{"compound": "Ca3C3Se", "space_group": "P3m1", "method": "r2SCAN", "hull distance [meV atom⁻¹]": 133, "E_coh [eV/atom]": 5.25, "mass per unit volume [g/cc]": 2.69}
{"compound": "SrLaNO", "space_group": "R3m", "method": "RPA@r2SCAN", "heat of formation [eV/atom]": -2.15}